Computed values

Cs2PbHgF6 (space group Fm-3m, #225); HSE06; net moment: 0.00 μB/formula unit
DyCuOSe (space group P4/nmm, #129); HSE06 (remark: other calculations of this phase find no net moment); net moment: 5.0 μB/formula unit
zinc-blende beryllium polonide (space group F-43m, #216); r²SCAN+rVV10; net moment: 0.00 μB/formula unit
CeNi4Ga (space group Cmmm, #65); r²SCAN (remark: the magnetic order is undecided); net moment: 0.00 μB/formula unit